{"formula": "Sc in place of Ni at the interface of NiSi(010) on Si(001)", "case": "1.69×10¹⁴ per cm²", "xc": "r2SCAN", "remark": "another sort of site lies lower; a lone dopant may differ; an idealized interface; this method failed its lab check", "ΔE_seg (NiSi bulk → interface) [eV]": -1.77, "n-SBH shift relative to the undoped interface [eV]": -0.14}